{"formula": "Sr₂NbPbO₆", "sg": "P4/mmm", "xc": "r2SCAN", "unit-cell volume (10 atoms) [Å³]": 150.9}